1. Mg4Hg2S5Se [P3m1]: PET-OMat-S (machine-learned potential) unit cell volume 299.1 Å³, number of atoms in the cell 12
2. LaRhAl4Si2 [P4/mmm, no. 123]: r2SCAN unit cell volume 145.1 Å³, number of formula units Z 1
3. Ga8N5P3 [P3m1, no. 156]: r2SCAN+D3(BJ) unit cell volume (Z = 1) 264.9 Å³
4. iron trigallide (FeGa3) [P6_3/mmc, no. 194]: r2SCAN unit cell volume 117.3 Å³, number of formula units Z 2
5. CdHgZn2S4 [I-42m, no. 121]: HSE06 unit cell volume 363.3 Å³, number of formula units Z 2, volume per atom 22.71 Å³
6. SiSn [F-43m, no. 216]: LDA unit cell volume 214.0 Å³, number of formula units Z 4
7. AgAl3 [Cmcm, no. 63]: r2SCAN unit cell volume 262.1 Å³, number of formula units Z 4, volume per atom 16.38 Å³
8. ordered MgZr0.5Ti0.5 [P4mm, no. 99]: r2SCAN unit cell volume 85.32 Å³, number of atoms in the cell 4
9. NbS [P-6m2]: r2SCAN unit cell volume (Z = 1) 31.21 Å³
10. ordered Ga0.5Al0.5As [C2/m, no. 12]: r2SCAN unit cell volume (16 atoms) 374.2 Å³
11. Ba3Al2C12 [P-6m2, no. 187]: r2SCAN+rVV10 unit cell volume (17 atoms) 255.0 Å³
12. TlAgTiTe3 [P21/m]: r2SCAN+rVV10 unit cell volume 335.3 Å³, number of formula units Z 2
13. K2FeS2O6 [C2/m]: PBE+U unit cell volume 320.3 Å³, number of atoms in the cell 22
14. Sr2CuF6 [Cmce, no. 64]: r2SCAN+U+rVV10 unit cell volume 528.1 Å³, number of atoms in the cell 36, volume per atom 14.67 Å³
15. hcp lutetium: r2SCAN unit cell volume 58.20 Å³, number of atoms in the cell 2, volume per atom 29.10 Å³
16. Mn2Co3Au3 [P-4m2]: PBEsol unit cell volume (8 atoms) 108.2 Å³